Computed values

strontium yttrate (SrY2O4) (space group Fd-3m), O vacancy (VO)
functional: r²SCAN with HSE06 band edges
remark: further charges may be stable
zero-phonon line for electron capture in charge state +2: 2.73 eV
reorganization energy for electron capture by the q = +2 defect: 0.83 eV
average vibrational quantum for electron capture by a centre of charge +2: 47 meV
lower limit on the Huang–Rhys factor for electron capture by a center of charge +2: 17.6
classical nonradiative multiphonon (NMP) barrier for electron capture in charge state +2: 1.07 eV
emission peak energy for radiative electron capture in charge state +2: 1.89 eV

diiridium trisulfide (Ir2S3) (space group Pbcn), interstitial Ir (Ir_{i})
functional: r²SCAN with HSE06 band edges
zero-phonon line for electron capture in charge state +1: 1.09 eV
reorganization energy for electron capture by the q = +1 defect: 0.32 eV
average vibrational quantum for electron capture by a centre of charge +1: 15 meV
classical nonradiative multiphonon (NMP) barrier for electron capture in charge state +1: 0.47 eV
emission peak energy for radiative electron capture in charge state +1: 0.77 eV
emission FWHM at room temperature for electron capture in charge state +1: 0.31 eV

ScSbSe3 (space group P21/m), Se on the Sb site (SeSb)
functional: r²SCAN+rVV10 with HSE06 band edges
zero-phonon line for electron capture in charge state -1: 0.75 eV

Sr3Ga2O6 (space group I4/mmm), interstitial O
functional: r²SCAN with HSE06 band edges
remark: further charges may be stable
zero-phonon line for electron capture in charge state -1: 1.99 eV
reorganization energy for electron capture by the q = -1 defect: 0.97 eV
average vibrational quantum for electron capture by a centre of charge -1: 55 meV
lower limit on the Huang–Rhys factor for electron capture by a center of charge -1: 17.5
classical nonradiative multiphonon (NMP) barrier for electron capture in charge state -1: 0.27 eV
emission peak energy for radiative electron capture in charge state -1: 1.02 eV